Simulation summary

Task: estimate the PBEsol+DMFT at 600 K result for Ruddlesden-Popper Sr₃Mo₂O₇ in I4/mmm (double counting: following, kelvin: 600).
Answer: share of the density of states projected onto magnetic ions at the poorer gap edge in dynamical mean-field theory (0 if there is no gap or a wide band sets it) 0.0 % and electronic heat capacity coefficient by DMFT 36 mJ/(mol K²)

Q: What does r²SCAN+rVV10, harmonic, at constant volume give for tetragonal InPS₄ in I4̄?
A: The r2SCAN harmonic phonon heat capacity at 298 K is 127.8 J/(mol K).

Task: estimate the r²SCAN, harmonic result for CrB-type niobium monoboride (NbB).
Answer: band-edge frequency ratio f_upper/f_lower of the first phononic bandgap calculated with r2SCAN (1 if no gap exists) 1.54, r2SCAN-calculated energy of zero-point motion 73.8 meV per atom and r2SCAN phonon entropy Sph(298 K) 31.0 J/(mol K)
As measured, it has a standard entropy of 8.91 cal/(mol K) (298 K).

Task: estimate the DFT-PBEsol result for Au4Al3Ga5 in P-43m.
Answer: orientation-averaged linear thermal expansion coefficient αL(300 K) 13.53 ppm/K, Grüneisen constant γ at room temperature 1.750, heat capacity at constant pressure (300 K) 292.7 J/(mol K) and third-law entropy at 298.15 K 444.4 J/(mol K)

Q: What does r²SCAN+rVV10, harmonic, at constant volume give for orthorhombic TcRhSb₂ in Pmn2₁ (element: Sb)?
A: The r2SCAN harmonic phonon heat capacity at 298 K is 94.4 J/(mol K).

Q: What does PBEsol, quasi-harmonic to first order, at constant pressure, with the electrons' part, if any give for cubic Ru₃Sn₇ in Im3̄m?
A: The isobaric heat capacity Cp at room temperature (PBEsol) is 246 J/(mol K).

Q: What does DFT-PBEsol give for B2 ScZn?
A: The orientation-averaged linear thermal expansion coefficient αL(300 K) is 11.98 ppm/K, the Grüneisen constant γ at room temperature is 1.340, the heat capacity at constant pressure (300 K) is 49.38 J/(mol K) and the third-law entropy at 298.15 K is 71.06 J/(mol K).

Task: estimate the PET-OMAD-S (machine-learned potential) result for antiperovskite Ti3InC in Pm-3m.
Answer: lowest zone-center optical phonon frequency (negative if imaginary) 163.4 cm-1, orientation-averaged linear thermal expansion coefficient αL(300 K) 7.502 ppm/K, Grüneisen constant γ at room temperature 1.403, heat capacity at constant pressure (300 K) 105.90 J/(mol K) and third-law entropy at 298.15 K 121.60 J/(mol K)